First-principles data

Q: What does r2SCAN+rVV10 give for PbV2O6 (space group C2/m)?
A: The mean onsite force constant of the lead atoms is 89 N/m, the mean onsite force constant of the vanadium atoms is 656 N/m and the mean onsite force constant of the oxygen atoms is 239 N/m.

Task: estimate the r²SCAN result for Na3PaPu2S6 (space group C2/m, no. 12).
Answer: m(Pa) 1.03 Bohr magnetons and m(Pu) 4.98 Bohr magnetons

Q: What does PET-OMat-S (machine-learned potential) give for Co4GaSe8 (space group F-43m, no. 216)?
A: The ΔH_f is -0.35 eV atom⁻¹.

Q: What does r²SCAN give for a neutral Ca vacancy defect in Ca3N2 (space group Ia-3, no. 206) (Ca-rich growth conditions)?
A: The defect formation energy is 4.77 eV.

Q: What does HSE06 + spin-orbit coupling give for electrons in the conduction band of SrPt4As6 (space group C2/c, no. 15)?
A: The Seebeck coefficient (1e+18 cm⁻³ doping, 600 K) is -401 uV/K, the Seebeck coefficient (1e+19 cm⁻³ doping, 600 K) is -304 uV/K, the Seebeck coefficient (1e+20 cm⁻³ doping, 600 K) is -132 uV/K and the Seebeck coefficient (1e+21 cm⁻³ doping, 600 K) is -41 uV/K.

Q: What does LDA give for MgIr2CoC (space group P4/mmm, no. 123) (remark: doubtful)?
A: The magnetic moment per atom is 0.00 μB/atom.

Q: What does GGA-PBEsol give for RbRuS2 (space group C2/c)?
A: The calculated energy band gap is 0.00 eV.

Task: estimate the HSE result for interstitial Be in CdBe2Se3 (space group Fdd2, no. 43) (remark: further charges may be stable).
Answer: transition level (0/2+) above E_v 2.44 eV, transition level (0/2+) below E_c 0.90 eV, acceptor level (−/0) above E_v 2.67 eV, acceptor level (−/0) below E_c 0.67 eV, double acceptor level (2−/−) above E_v 2.68 eV and double acceptor level (2−/−) below E_c 0.66 eV